Simulation summary

monoclinic CsK$_2$PuBr$_6$ in No. 14 / r²SCAN+U / unit cell volume: 811.8 Å³ / number of atoms in the cell: 20
tetragonal Ca$_2$Ni$_7$ZnAs$_3$ in No. 119 / DFT (r2SCAN) / unit cell volume: 385.8 Å³ / number of atoms in the cell: 26
OsRhAs2 in Pmn21 / DFT-PBEsol / unit cell volume: 122.8 Å³ / number of atoms in the cell: 8 / volume per atom: 15.35 Å³
ferruccite (NaBF$_4$) in No. 63 / DFT (r2SCAN) / unit cell volume (Z = 4): 278.7 Å³
orthorhombic TiMo$_3$B$_4$ in No. 38 / DFT (r2SCAN) / unit cell volume (16 atoms): 164.2 Å³
NiMnO3 in R3c / DFT (r2SCAN) / unit cell volume (hexagonal axes, 30 atoms): 277.2 Å³ / volume per atom: 9.240 Å³
ScNbO4 in C2/m / r²SCAN+D3(BJ)-ATM / unit cell volume: 327.3 Å³ / number of atoms in the cell: 24 / volume per atom: 13.64 Å³
B2 PdBe in No. 221 / PET-OMAD-S (machine-learned potential) / unit cell volume: 21.91 Å³ / number of atoms in the cell: 2
Pt in Fm-3m / DFT (r2SCAN) / unit cell volume (4 atoms): 61.16 Å³
monoclinic Ca$_5$S$_4$Se in No. 12 / hybrid DFT (HSE06) / unit cell volume: 475.4 Å³ / number of formula units Z: 2
trigonal In$_2$Ga$_4$PSb$_5$ in No. 156 / DFT-PBEsol / unit cell volume: 349.1 Å³ / number of atoms in the cell: 12
CeNi in Cmcm / DFT (r2SCAN) / unit cell volume (Z = 4): 164.0 Å³